Calculated properties

crystal	symmetry	case	theory	result
LaFeSi2	Cmcm	(150) surface, ending in Fe over Si	r²SCAN	on-site magnetic moment μ of the outermost Fe atoms 2.53 μB
NiCeGe₂	Cmcm	(131) face, outermost layer Ni, subsurface Ge	r²SCAN	on-site magnetic moment μ of the outermost Ce atoms 0.99 μB
NiAsO₂	P2/c	(100) face, outermost layer a half-occupied layer of As, subsurface O	r²SCAN	on-site magnetic moment μ of the outermost Ni atoms 1.60 μB
MnCoGa2	P4/mmm	(100) surface, ending in half a plane of Ga over MnCo	r²SCAN	on-site magnetic moment μ of the outermost Mn atoms 3.76 μB; on-site magnetic moment μ of the outermost Co atoms 1.36 μB
MnBaAsF	P4/nmm	(101) face, outermost layer As, subsurface MnF	r²SCAN	on-site magnetic moment μ of the outermost Mn atoms 4.00 μB
FeSbO₄	Cmmm	(131) face, outermost layer O, subsurface O and FeSb	r2SCAN+U	on-site magnetic moment μ of the outermost Fe atoms 3.74 μB
MoCoSr₂O₆	P1̄	(101̄) face, outermost layer a half-occupied layer of Co, subsurface SrO₂	r2SCAN+U	on-site magnetic moment μ of the outermost Co atoms 2.33 μB
Fe₂GdBaO₅	Pmma	(201) face, outermost layer a half-occupied layer of Ba, subsurface 2 O	r2SCAN+U	on-site magnetic moment μ of the outermost Gd atoms 6.87 μB
CaFeGaO4	Cmcm	(010) surface, ending in half a plane of O over FeGa	r2SCAN+U	on-site magnetic moment μ of the outermost Fe atoms 3.71 μB
Z phase (NbCrN)	-	(111) face, outermost layer NbN, subsurface Cr	r²SCAN	on-site magnetic moment μ of the outermost Cr atoms 2.21 μB
V₆Fe₄Mn₃O₂₄	P1̄	(011̄) face, outermost layer O, subsurface a half-occupied layer of Mn₂O₂ and VO₂	r2SCAN+U	on-site magnetic moment μ of the outermost Mn atoms 4.04 μB; on-site magnetic moment μ of the outermost Fe atoms 3.75 μB
OsBr₄	Pbca	(010) face, outermost layer a half-occupied layer of Br, subsurface a half-occupied layer of Br and Os	r2SCAN+rVV10	on-site magnetic moment μ of the outermost Os atoms 1.09 μB